Simulation summary

Formula	Space group	Theory	Result
Na2AgBi	Cmcm	r2SCAN+rVV10	conventional cell volume 428.5 Å³; number of atoms in the cell 16
Ti$_{2}$NbCN$_{2}$	I4/mmm, tetragonal	DFT-LDA	conventional cell volume (Z = 2) 117.1 Å³; volume per atom 9.755 Å³
RbPO$_{3}$	P1, triclinic	r2SCAN meta-GGA	conventional cell volume 341.2 Å³; number of atoms in the cell 20; volume per atom 17.06 Å³
L12 TaRh$_{3}$	Pm$\bar{3}$m, cubic	r2SCAN meta-GGA	conventional cell volume 57.92 Å³; number of formula units Z 1
stannite Ag2CdGeSe4	I-42m	r2SCAN+rVV10	conventional cell volume (Z = 2) 415.8 Å³
RbInW$_{2}$O$_{8}$	P$\bar{3}$m1, trigonal	HSE06 hybrid DFT	conventional cell volume (12 atoms) 234.1 Å³; volume per atom 19.51 Å³
PtPd	I4$_{1}$/amd, tetragonal	TPSS	conventional cell volume (Z = 4) 120.5 Å³
RbAu$_{2}$AsS$_{4}$	I222, orthorhombic	GAM	conventional cell volume (16 atoms) 470.6 Å³
AgCd$_{4}$Al(BF$_{4}$)$_{4}$F$_{12}$	P$\bar{1}$, triclinic	r2SCAN+rVV10	conventional cell volume 450.7 Å³; number of formula units Z 1
rhombohedral BaTiO$_{3}$	R3m, rhombohedral	DFT (PBE)	conventional cell volume (hexagonal axes, 15 atoms) 201.5 Å³
Pd$_{2}$NiSi$_{6}$	Immm, orthorhombic	DFT-LDA	conventional cell volume 264.7 Å³; number of atoms in the cell 18
NaCl-type TlI	-	optB88-vdW	conventional cell volume 350.6 Å³; number of formula units Z 4